{"formula": "TlPd6Pa", "sg": "P4/mmm", "xc": "r2SCAN meta-GGA", "real part of the dielectric function at 633 nm": 9.5, "imaginary part of the dielectric constant at a wavelength of 633 nm": 30}
{"formula": "CaZn4Si3", "sg": "P4/mmm", "xc": "r2SCAN meta-GGA", "real part of the dielectric function at 633 nm": 11, "imaginary part of the dielectric constant at a wavelength of 633 nm": 30}
{"formula": "Pa8Ce", "sg": "I4/mmm", "xc": "r2SCAN meta-GGA", "real part of the dielectric function at 633 nm": -16, "imaginary part of the dielectric constant at a wavelength of 633 nm": 40}
{"formula": "CaPdZn", "sg": "C2/m", "xc": "r2SCAN meta-GGA", "real part of the dielectric function at 633 nm": -11, "imaginary part of the dielectric constant at a wavelength of 633 nm": 16}